Calculations on Sc2HgB3 (P-3m1) with r²SCAN+rVV10 yield a density of 6.96 g/cm^3, an energy of cohesion of 5.43 eV/atom and a total DOS at the Fermi energy of 0.441 per eV per atom. Calculations on Pb$_{2}$NiPdLa$_{2}$ (P$\bar{6}$m2) with GGA-PBEsol yield a density of 9.908 g/cm^3, a mean nearest-neighbour distance of 2.924 Å, a unit-cell parameter a of 4.747 Å, a length of lattice vector c of 7.363 Å and an average nearest-neighbor distance at the 3-coordinate Pb site of 2.741 Å. Calculations on ZnBa$_{2}$P$_{2}$ (Ibam) with r²SCAN yield a density of 4.65 g/cm^3, an E$_{hull}$ (compound itself excluded from the hull) of -53 meV/atom and an energy of cohesion of 3.57 eV/atom. With r²SCAN+rVV10, we obtain for ScAlNb2Te6 (Pnma) a density of 6.06 g/cm^3, an E$_{hull}$ (compound itself excluded from the hull) of 110 meV/atom, an energy of cohesion of 4.33 eV/atom and a total DOS at the Fermi energy of 0.10 per eV per atom. Calculations on Zn$_{4}$Fe$_{5}$ (I4/mmm) with r²SCAN yield a density of 7.97 g/cm^3, an E$_{hull}$ (compound itself excluded from the hull) of 34 meV/atom, an energy of cohesion of 3.23 eV/atom and a total DOS at the Fermi energy of 0.55 per eV per atom. Calculations on rock-salt ZrN (Fm-3m) with GGA-PBEsol yield a density of 7.41 g/cm^3, an E$_{hull}$ (compound itself excluded from the hull) of -97 meV/atom and a total DOS at the Fermi energy of 0.33 per eV per atom. Measurements on it find a density of 7.35 g/cm³ (fcc). With r²SCAN, we obtain for LaPt2AgSi2 (P-3m1) a density of 10.26 g/cm^3, a mean nearest-neighbour distance of 2.651 Å, a unit-cell parameter a of 4.260 Å, a length of lattice vector c of 7.140 Å and an average nearest-neighbor distance at the 12-coordinate Ag site of 2.813 Å. Calculations on Sn$_{12}$IrK$_{3}$ (Fm$\bar{3}$) with r²SCAN+rVV10 yield a density of 5.22 g/cm^3, an E$_{hull}$ (compound itself excluded from the hull) of 136 meV/atom, an energy of cohesion of 3.33 eV/atom and a total DOS at the Fermi energy of 0.08 per eV per atom.